Calculated properties

[TASK] CV2, (110) film, about 7 Å thick, with Cr for the outermost V (remark: doubtful): mean density of states in a window of roughly ±0.2 eV centred on E_F = 0.755 states/eV per atom, degree of spin polarisation around E_F = 33.00 %, max. atomic spin moment m_s = 3.125 μB
[r2SCAN+rVV10] tetragonal MgH₂(100) deposited on cubic CdSe(110): work of separation = 0.602 J m-2, minimum interfacial distance = 1.91 Å, dipole potential step across the interface = -0.521 eV
[DFT (r2SCAN)] Al₂GaB₂N₅ (space group Imm2): heat of formation = -1.05 eV/atom
[DFT (r2SCAN)] SnGeO₂ (space group P4mm): bulk modulus = 40 GPa